Simulation summary

HSE gives tin(II) bromide (Pnma) a high-frequency dielectric constant of 5.27, a n of 2.30, an optical birefringence of 0.210, a normal-incidence reflectivity from ε∞ of 0.155 and an electronic polarisability of 13.1 Å³ per formula unit. HSE06, on the structure from r²SCAN+U gives Na5Mn2AlF12 (P-1) a high-frequency dielectric constant of 1.95. r²SCAN+U and HSE06 predicts that Cs2KCoF6 (Immm) has a high-frequency dielectric constant of 2.30, a lattice contribution to the static dielectric constant of 4.62, a n of 1.52, an optical birefringence of 0.009, a normal-incidence reflectivity from ε∞ of 0.042 and an electronic polarisability of 13.2 Å³ per formula unit. HSE predicts that CaRhF6 (R-3) has a high-frequency dielectric constant of 2.39, a n of 1.55, an optical birefringence of 0.019, a normal-incidence reflectivity from ε∞ of 0.046 and an electronic polarisability of 8.83 Å³ per formula unit. r²SCAN and r²SCAN+rVV10 gives SrCa8As6 (R-3) a high-frequency dielectric constant of 6.76, a lattice contribution to the static dielectric constant of 7.24, a n of 2.60, an optical birefringence of 0.093, a normal-incidence reflectivity from ε∞ of 0.198 and an electronic polarisability of 67.8 Å³ per formula unit. HSE predicts that Y2ZrO5 (Pnma) has a high-frequency dielectric constant of 4.38, a n of 2.09, an optical birefringence of 0.056, a normal-incidence reflectivity from ε∞ of 0.125 and an electronic polarisability of 11.9 Å³ per formula unit. HSE predicts that LaCu2O4 (I41/a) has a high-frequency dielectric constant of 5.83, a n of 2.41, an optical birefringence of 0.371, a normal-incidence reflectivity from ε∞ of 0.172 and an electronic polarisability of 12.4 Å³ per formula unit. Experimentally, In2S3 (I41/amd) has an electronic permittivity of 6.5. Experimentally, In2S3 (γ, P-3m1) has a refractive index of 2.84 (300 K, Sb-doped). HSE predicts that indium sulfide (Imm2) has a high-frequency dielectric constant of 5.36, a n of 2.32, an optical birefringence of 0.057, a normal-incidence reflectivity from ε∞ of 0.158 and an electronic polarisability of 18.3 Å³ per formula unit. HSE predicts that Sr5Bi2O2 (P4/mmm) has a high-frequency dielectric constant of 7.30, a n of 2.70, an optical birefringence of 0.221, a normal-incidence reflectivity from ε∞ of 0.211 and an electronic polarisability of 41.5 Å³ per formula unit. HSE predicts that NH4NaMnP2O7·3H2O (Cc) has a high-frequency dielectric constant of 2.42, a n of 1.56, an optical birefringence of 0.004, a normal-incidence reflectivity from ε∞ of 0.047 and an electronic polarisability of 17.0 Å³ per formula unit. HSE predicts that CsSmS2 (R-3m) has a high-frequency dielectric constant of 4.51, a n of 2.12, an optical birefringence of 0.137, a normal-incidence reflectivity from ε∞ of 0.129 and an electronic polarisability of 15.4 Å³ per formula unit. r²SCAN and r²SCAN+rVV10 predicts that orthorhombic cesium calcium iodide (Pnma) has a high-frequency dielectric constant of 3.34, a lattice contribution to the static dielectric constant of 3.43, a n of 1.83, an optical birefringence of 0.007, a normal-incidence reflectivity from ε∞ of 0.086 and an electronic polarisability of 23.3 Å³ per formula unit. In the lab, NaAl(CO3)(OH)2 (Imma) shows a refractive index of 1.53 (dawsonite). r²SCAN predicts that NaAl(CO3)(OH)2 (Imma) has a high-frequency dielectric constant of 2.35, a lattice contribution to the static dielectric constant of 3.20, a n of 1.53, an optical birefringence of 0.124, a normal-incidence reflectivity from ε∞ of 0.044 and an electronic polarisability of 7.22 Å³ per formula unit. HSE predicts that NiS6F2 (C2/m) has a high-frequency dielectric constant of 4.47, a n of 2.11, an optical birefringence of 0.602, a normal-incidence reflectivity from ε∞ of 0.128 and an electronic polarisability of 21.5 Å³ per formula unit. HSE predicts that CoC4O4·4H2O (C2/c) has a high-frequency dielectric constant of 2.63, a n of 1.62, an optical birefringence of 0.266, a normal-incidence reflectivity from ε∞ of 0.056 and an electronic polarisability of 16.0 Å³ per formula unit. HSE predicts that Zn2FeWO6 (P1) has a high-frequency dielectric constant of 4.85, a n of 2.20, an optical birefringence of 0.066, a normal-incidence reflectivity from ε∞ of 0.141 and an electronic polarisability of 14.6 Å³ per formula unit.